DFT results

DFT-HSE06 gives the S–H complex (S<sub>N</sub>–H<sub>i</sub>) in BN (F-43m) (remark: S_N–H_i(+2) is lower with its parts further apart; shallow levels aren't counted) a most positive stable charge state of 2 e.

DFT-HSE06 predicts that the N–vacancy complex (N<sub>Se</sub>–V<sub>W</sub>) in 2H-WSe<sub>2</sub> (P6<sub>3</sub>/mmc) (remark: N_Se–v_W(0) is lower with its parts further apart; shallow levels aren't counted) has a most positive stable charge state of 0 e.

DFT-HSE06 predicts that Ca on Al's site next to interstitial H in wurtzite AlN (P63mc) (remark: shallow levels aren't counted) has a most positive stable charge state of 1 e and a minimum stable charge of -2 e.

DFT-HSE06 predicts that the In–Ga complex (In<sub>Ga</sub>–Ga<sub>i</sub>) in wurtzite GaN (remark: shallow levels aren't counted) has a most positive stable charge state of 3 e.

DFT-HSE06 gives the vacancy–vacancy complex (V<sub>C</sub>–V<sub>C</sub>) in 4H-SiC (remark: shallow levels aren't counted) a most positive stable charge state of 4 e and a minimum stable charge of -2 e.